crystal & symmetry & functional & result \\
\hline
Sn$_3$SSe$_5$ & P3m1 & optB88-vdW & cell volume V (Z = 1) 241.2 Å³ \\
CrNbO$_4$ (chromium niobium oxide) & Pbcn & r2SCAN+U & conventional cell volume (Z = 4) 254.4 Å³ \\
GaSi$_5$ (gallium silicide) & Pm$\bar{3}$n & r2SCAN & cell volume V 1092 Å³; number of formula units Z 8; volume per atom 22.75 Å³ \\
BaCuSe$_2$ (barium copper selenide) & P4/nmm & r2SCAN & volume of the unit cell 204.8 Å³; number of atoms in the cell 8 \\
intermetallic Ti$_3$Co$_2$Cu$_2$ & I4/mmm & PBEsol & unit-cell volume 180.1 Å³; number of formula units Z 2 \\
intermetallic PdPt$_2$Cu$_6$ & R$\bar{3}$m & r2SCAN & unit cell volume (hexagonal axes) 348.0 Å³; number of atoms in the cell 27; volume per atom 12.89 Å³ \\
TaW2Mo5 & I4/mmm & r2SCAN & volume of the conventional unit cell 255.1 Å³; number of formula units Z 2; volume per atom 15.94 Å³ \\
Ti4CdSiC2 & P-6m2 & PBEsol & unit cell volume 108.5 Å³; number of atoms in the cell 8 \\
Zr3AuN & Pm-3m & HSE06 & cell volume 87.06 Å³; number of formula units Z 1; volume per atom 17.41 Å³ \\
Mg3SnBr8 & R-3m & r2SCAN+rVV10 & unit cell volume (hexagonal axes, 36 atoms) 1032 Å³ \\
MoWO$_6$ (molybdenum tungsten oxide) & P4mm & PET-MAD-S 1.6 (machine-learned potential) & conventional cell volume 112.5 Å³; number of atoms in the cell 8; volume per atom 14.06 Å³ \\
intermetallic Ti$_2$MoNi & P4/mmm & rVV10 & unit-cell volume 60.08 Å³; number of atoms in the cell 4; volume per atom 15.02 Å³ \\